When amorphous Si59C41 at 2.500 g/cm³ is calculated with r2SCAN+rVV10 (remark: a learned potential made the glass), the Cahill–Pohl κ_min at 300 K is 1.4 W/m-K, the Cahill–Pohl κ_min(T → ∞) is 2.0 W/m-K, the longitudinal wave velocity is 9.12 km/s and the vT is 5.80 km/s.
When a-Sn13.4In10.4Zn6.7Zr6.7O62.7 is calculated with r2SCAN+rVV10 (remark: a learned potential made the glass), the Cahill–Pohl κ_min at 300 K is 0.98 W/m-K, the Cahill–Pohl κ_min(T → ∞) is 1.1 W/m-K, the longitudinal wave velocity is 5.36 km/s and the vT is 2.75 km/s.
We ran r2SCAN+rVV10 on a-Si12.4Zr9.8Ta9.5O68.3 (remark: a learned potential made the glass) and found that its Cahill–Pohl κ_min at 300 K is 0.86 W/m-K, its Cahill–Pohl κ_min(T → ∞) is 0.94 W/m-K, its longitudinal wave velocity is 4.64 km/s and its vT is 2.59 km/s.
When a-Al18.6Y9.1Hf6.8Zr3.4O62 is calculated with r2SCAN+rVV10 (remark: a learned potential made the glass), the Cahill–Pohl κ_min at 300 K is 1.1 W/m-K, the Cahill–Pohl κ_min(T → ∞) is 1.2 W/m-K, the longitudinal wave velocity is 5.78 km/s and the vT is 3.05 km/s.
When amorphous Sn40Ga36Al24 oxide is calculated with r2SCAN+rVV10 (remark: a learned potential made the glass), the Cahill–Pohl κ_min at 300 K is 1.1 W/m-K, the Cahill–Pohl κ_min(T → ∞) is 1.3 W/m-K, the longitudinal wave velocity is 5.89 km/s and the vT is 3.04 km/s.
When a-Si27.6P4.9O67.5 is calculated with r2SCAN+rVV10 (remark: a learned potential made the glass; the cells have voids), the Cahill–Pohl κ_min at 300 K is 1.0 W/m-K, the Cahill–Pohl κ_min(T → ∞) is 1.2 W/m-K, the longitudinal wave velocity is 5.62 km/s and the vT is 3.44 km/s.
We ran r2SCAN+rVV10 on a-Zr18.3Ti15O66.7 (remark: a learned potential made the glass) and found that its Cahill–Pohl κ_min at 300 K is 1.1 W/m-K, its Cahill–Pohl κ_min(T → ∞) is 1.3 W/m-K, its longitudinal wave velocity is 6.05 km/s and its vT is 3.16 km/s.
When a-Sn21.7Mg8.7Ge5.8O63.8 is calculated with r2SCAN+rVV10 (remark: a learned potential made the glass), the Cahill–Pohl κ_min at 300 K is 1.0 W/m-K, the Cahill–Pohl κ_min(T → ∞) is 1.2 W/m-K, the longitudinal wave velocity is 5.47 km/s and the vT is 2.86 km/s.